Computed values

Ba2CaWO6(101) covered by BaCu2O2(100) / r2SCAN+rVV10 / ideal work of separation: 1.52 J m⁻² / shortest interatomic distance across the interface: 1.80 angstrom / interfacial dipole shift: 1.64 eV
Pnnm Bi2O2S(021) on P-3m1 CaMg2Sb2(0001) / r2SCAN+rVV10 / ideal work of separation: 0.956 J m⁻² / shortest interatomic distance across the interface: 1.92 angstrom
Rb2ZnCl4(010) covered by YIr2(110) / r2SCAN+rVV10 (remark: this method failed a lab check: work of separation) / ideal work of separation: 0.92 J m⁻²
hexagonal ZnS(0001)A [4H polytype] covered by Bi2Te3(0001) / r2SCAN+rVV10 / ideal work of separation: 0.24 J m⁻² / shortest interatomic distance across the interface: 2.51 angstrom / interfacial dipole shift: -0.15 eV
KNO3(11-20) covered by YSb(100) / r2SCAN+rVV10 (remark: this method failed a lab check: work of separation) / ideal work of separation: 0.538 J m⁻²
Ca4As2O(001) covered by rhombohedral MoS2(0001) / r2SCAN+rVV10 / ideal work of separation: 0.53 J m⁻² / shortest interatomic distance across the interface: 2.95 angstrom / interfacial dipole shift: 1.02 eV
cubic C(100) covered by CuAl2(110) / r2SCAN+rVV10 (remark: this method failed a lab check: work of separation) / ideal work of separation: 3.21 J m⁻²
Al(111) bonded to YF3(010) / r2SCAN+rVV10 (remark: this method failed a lab check: a work of adhesion's change between two substrates) / ideal work of separation: 0.27 J m⁻² / W_adh (upper limit 2 × metal surface energy): 0.27 J m⁻² / contact angle θ: 138 degrees
BaSnF6(11-20) covered by Cr2AlC(0001) / r2SCAN+rVV10 (remark: this method failed a lab check: work of separation) / ideal work of separation: 1.45 J m⁻²
ZnSiO3(010) covered by Hf2S(0001) / r2SCAN+rVV10 (remark: this method failed a lab check: work of separation) / ideal work of separation: 2.94 J m⁻²
P63mc GaN(11-20) on Cmce P(010) / r2SCAN+rVV10 / ideal work of separation: 0.47 J m⁻² / shortest interatomic distance across the interface: 2.74 angstrom / interfacial dipole shift: 0.37 eV
Sb2S3(100) covered by CaCd2P2(0001) / r2SCAN+rVV10 / ideal work of separation: 0.37 J m⁻² / shortest interatomic distance across the interface: 2.67 angstrom / interfacial dipole shift: -0.05 eV